formula; symmetry; theory; remark; result
TaNb2CN2; P-3m1; r2SCAN meta-GGA; -; cell volume (Z = 1) 65.59 Å³
GaLaSeS; Pm, monoclinic; DFT (PBEsol); -; "cell volume 91.65 Å³; number of formula units Z 1"
Sr4Li4CuAg3O8; Pm; HSE06 hybrid DFT; -; cell volume (Z = 1) 302.2 Å³
Mo2V4Zr2Si3Ge; C2, monoclinic; DFT (PBEsol); -; "cell volume 359.0 Å³; number of formula units Z 2"
Ga2Fr2Sb2O; C2/m, monoclinic; TM; -; cell volume (Z = 2) 429.9 Å³
Mn2CoPt8; C2/m; r2SCAN meta-GGA; -; "cell volume 326.3 Å³; number of atoms in the cell 22"
AlB7P8; Imm2; PET-MAD-S 1.6+D3(BJ) (machine-learned potential); doubtful: it relaxed to a cell whose proportions differ from the given one's by over 8%; "cell volume 566.6 Å³; number of formula units Z 2"
AlTiN2; R-3m, rhombohedral; DFT (PBEsol); -; cell volume (hexagonal axes, Z = 3) 106.1 Å³
Ti2NiPdGe2; Pm; r2SCAN meta-GGA; -; cell volume (Z = 4) 385.0 Å³
LaCo2As2; I4/mmm; r2SCAN meta-GGA; -; "cell volume 172.6 Å³; number of formula units Z 2"
Zn4SiGe3O12; Cm, monoclinic; MACE-MPA-0 (machine-learned potential); doubtful: it relaxed to a cell whose proportions differ from the given one's by over 8%; "cell volume 581.2 Å³; number of formula units Z 2"
Mg2C3; Pnnm, orthorhombic; DFT (PBEsol); -; "cell volume 124.9 Å³; number of formula units Z 2"